DFT results

Formula & Symmetry & Case & Functional & Result \\
\hline
Rb2PrCl5 & Pnma & - & r²SCAN+rVV10 & main component Vzz of the EFG tensor at Rb -2.06 ×10²¹ V/m²; electric field gradient asymmetry η at the rubidium nucleus 0.88; magnitude of the Rb quadrupole coupling constant 6.66 MHz; highest Rb NQR frequency 3.74 MHz \\
Y2Zn3Sn & Pmm2 & - & r²SCAN & L* value 73; a* 4; yellowness (b*) 4; C*ab 5 \\
MgZn2CdTe4 & Pm & - & revPBE0 & lowest zone-centre optic mode frequency (negative when imaginary) 40.19 cm^-1 \\
CdAg3 & Cmcm & - & r²SCAN & density of electronic states g(E) within roughly 0.2 eV on either side of the Fermi level 0.225 states/eV per atom; ΔE (vs. Pm-3m phase) 13.82 meV/atom \\
FrCuCrTe3 & P21/m & - & r²SCAN+rVV10 & 3d orbital population per Cu atom (occupied states) 9.8; occupied Cu 3d band center relative to the Fermi level -2.56 eV; 3d orbital population per Cr atom (occupied states) 4.9; occupied Cr 3d band center relative to the Fermi level -1.98 eV; 5s orbital population per Te atom (occupied states) 1.8; occupied Te 5s band center relative to the Fermi level -11.04 eV \\
topaz (Al2SiO4F2) & - & at 600 K & r²SCAN & intragrain lattice thermal conductivity along a for a grain size of 100 nm 8.1 W/(m·K); b-axis lattice thermal conductivity of a single 100 nm grain 7.7 W/(m·K); lattice contribution to the thermal conductivity along c within one grain of size 100 nm 8.1 W/(m·K) \\
interface of AlAs with In0.1875Al0.8125As0.625P0.375, strained to AlAs (110) & - & - & HSE06 + SOC & conduction band offset of In0.1875Al0.8125As0.625P0.375 with respect to AlAs 0.008 eV; valence band offset of AlAs with respect to In0.1875Al0.8125As0.625P0.375 0.021 eV; theoretical band gap Eg of AlAs 1.992 eV; theoretical band gap Eg of In0.1875Al0.8125As0.625P0.375 2.021 eV \\
Ti(HPO3)2 & P-3 & - & r²SCAN+U+rVV10 & volume per atom 11.4 A^3/atom \\